According to HSE06, TiCu2Li2Te4 (C2/m, monoclinic) has a computed band gap of 0.00 eV.